{"formula": "Ru2CrSi", "sg": "Fm-3m", "xc": "DFT (r2SCAN)", "total magnetization per formula unit [μ_B]": 0.00}
{"formula": "Fe2Ti8O19", "sg": "C2/m", "xc": "r2SCAN+U", "total magnetization per formula unit [μ_B]": 0.00}
{"formula": "K2NiCl3F", "sg": "Immm", "xc": "r2SCAN+U", "total magnetization per formula unit [μ_B]": 0.00}
{"formula": "AuBe5-type ZrNi5", "sg": "F-43m", "xc": "MS2", "total magnetization per formula unit [μ_B]": 1.83}
{"formula": "(C2H10N2)(Br2)Br2", "sg": "C2/c", "xc": "r2SCAN+rVV10", "total magnetization per formula unit [μ_B]": 0.00}
{"formula": "LiInSiO4 olivine", "xc": "hybrid DFT (HSE06)", "total magnetization per formula unit [μ_B]": 0.00}
{"formula": "Mo4CoRh", "sg": "F-43m", "xc": "DFT (r2SCAN)", "remark": "another spin order may be lower", "total magnetization per formula unit [μ_B]": 1.57}
{"formula": "Ni2SbAsO8", "sg": "Imm2", "xc": "DFT (PBEsol)", "remark": "another spin order may be lower", "total magnetization per formula unit [μ_B]": 1.97}
{"formula": "Pb2MnO4", "sg": "P-42_1c", "xc": "revPBE", "remark": "in its own antiferromagnetic order", "total magnetization per formula unit [μ_B]": 0.00}
{"formula": "LaYPd6", "sg": "Fm-3m", "xc": "DFT (PBEsol)", "total magnetization per formula unit [μ_B]": 0.00}
{"formula": "MgHg2CdTe4", "sg": "I-4", "xc": "r2SCAN+rVV10", "total magnetization per formula unit [μ_B]": 0.00}
{"formula": "TiMnSb4", "sg": "I422", "xc": "DFT (r2SCAN)", "total magnetization per formula unit [μ_B]": 3.09}
{"formula": "B9C3N8", "sg": "R-3m", "xc": "DFT (r2SCAN)", "total magnetization per formula unit [μ_B]": 0.00}
{"formula": "MnZnSn2O6", "sg": "R3", "xc": "DFT (PBE)", "remark": "other calculations of this phase find no net moment", "total magnetization per formula unit [μ_B]": 4.99}
{"formula": "Ti6IrGa5", "sg": "Immm", "xc": "DFT (r2SCAN)", "total magnetization per formula unit [μ_B]": 0.00}
{"formula": "ScZr2O5Br", "sg": "Pmn21", "xc": "r2SCAN+D4", "total magnetization per formula unit [μ_B]": 0.00}